## AuRh2Te4 in C2/m, no. 12
DFT-r2SCAN results
wavelength (dip in reflectance): 720 nm
reflectance (dip in reflectance): 52 %

## RaMgGe in P4/nmm
DFT-r2SCAN results
wavelength (dip in reflectance): 440 nm
reflectance (dip in reflectance): 47 %

## GaZrS in P4/nmm, no. 129
DFT-r2SCAN results
wavelength (dip in reflectance): 470 nm
reflectance (dip in reflectance): 35 %

## Ba2Zn3Ga4Ge in P-4m2, no. 115
DFT-r2SCAN results
wavelength (dip in reflectance): 540 nm
reflectance (dip in reflectance): 54 %

## Sr2ZrNbO6 in Fm-3m, no. 225
DFT-r2SCAN results
wavelength (dip in reflectance): 660 nm
reflectance (dip in reflectance): 0.0 %

## Ba2CaAg2 in P4/mbm
DFT-r2SCAN results
wavelength (dip in reflectance): 460 nm
reflectance (dip in reflectance): 41 %

## EuPdAl4Si2 in P4/mmm
DFT-r2SCAN results
wavelength (dip in reflectance): 580 nm
reflectance (dip in reflectance): 51 %

## DyNiSb2 in P4/nmm, no. 129
DFT-r2SCAN results
wavelength (dip in reflectance): 560 nm
reflectance (dip in reflectance): 40 %

## YZn2Ge2 in Cmcm, no. 63
DFT-r2SCAN results
wavelength (dip in reflectance): 420 nm
reflectance (dip in reflectance): 52 %

## HfTiPt6 in P4/mmm, no. 123
DFT-r2SCAN results
wavelength (dip in reflectance): 410 nm
reflectance (dip in reflectance): 58 %

## La4Rh7Ga6 in Im-3m, no. 229
DFT-r2SCAN results
wavelength (dip in reflectance): 600 nm
reflectance (dip in reflectance): 45 %

## Fe3Co5 in P4/mmm, no. 123
DFT-r2SCAN results
wavelength (dip in reflectance): 450 nm
reflectance (dip in reflectance): 49 %

## Hf4AuC2N in R-3m, no. 166
DFT-r2SCAN results
wavelength (dip in reflectance): 600 nm
reflectance (dip in reflectance): 37 %

## Sr4Cu3Ga in Pmm2, no. 25
DFT-r2SCAN results
wavelength (dip in reflectance): 420 nm
reflectance (dip in reflectance): 37 %

## Ca2Pd4Ge3Sb in P-4m2, no. 115
DFT-r2SCAN results
wavelength (dip in reflectance): 400 nm
reflectance (dip in reflectance): 27 %

## CaGa2Ge in Pnma, no. 62
DFT-r2SCAN results
wavelength (dip in reflectance): 420 nm
reflectance (dip in reflectance): 55 %